{"formula": "LaRe3B2", "sg": "P6/mmm", "xc": "PBE", "volume of the unit cell [Å³]": 86.82, "number of atoms in the cell": 6}
{"formula": "AlN", "sg": "P42/mnm", "xc": "vdW-DF3-opt2", "volume of the unit cell (Z = 4) [Å³]": 88.11}
{"formula": "trigonal Rb₂Y₂SnS₆", "sg": "P-31m", "xc": "r2SCAN", "unit cell volume (Z = 1) [Å³]": 316.5, "volume per atom [Å³]": 28.77}
{"formula": "tetragonal LiMnNbO₄", "sg": "P4₃22", "xc": "SevenNet-l3i5 (machine-learned potential)", "volume of the unit cell [Å³]": 338.7, "number of atoms in the cell": 28}